Computed values

- Rb₁₂Au₆O [R-3, no. 148]: r2SCAN states at the Fermi level 0.69 per eV per atom
- SrPdSn₂ [Cmcm, no. 63]: r2SCAN states at the Fermi level 0.31 per eV per atom
- BaPdScS₃ [Cmcm, no. 63]: r2SCAN states at the Fermi level 0.60 per eV per atom
- PdAg4Au [C2/m]: r2SCAN states at the Fermi level 0.25 per eV per atom
- La₃NiGe₃ [C2/m, no. 12]: r2SCAN states at the Fermi level 0.50 per eV per atom
- TaPt6Ag [P4/mmm]: r2SCAN states at the Fermi level 0.74 per eV per atom
- GdIr₄B₄ [P4₂/n, no. 86]: r2SCAN states at the Fermi level 0.23 per eV per atom
- LaCu₂P₂ [P-3m1, no. 164]: r2SCAN states at the Fermi level 0.58 per eV per atom
- Sr₄LaSe₅ [I4/mmm, no. 139]: r2SCAN+rVV10 states at the Fermi level 0.18 per eV per atom
- YPd7Zn5 [Imm2]: r2SCAN states at the Fermi level 0.30 per eV per atom
- Ag₂CuGeS₄ [I-4, no. 82]: r2SCAN states at the Fermi level 0.85 per eV per atom
- Sc₆PTe₃Se₂ [C2/m, no. 12]: r2SCAN states at the Fermi level 0.52 per eV per atom
- DyTiGe [P4/nmm, no. 129]: r2SCAN states at the Fermi level 0.37 per eV per atom
- ScTl [P4/mmm, no. 123]: r2SCAN states at the Fermi level 0.59 per eV per atom
- Ta₄Nb₃Pd [P4/mmm, no. 123]: r2SCAN states at the Fermi level 0.94 per eV per atom
- Chevrel-phase DyMo₆S₈: r2SCAN states at the Fermi level 0.37 per eV per atom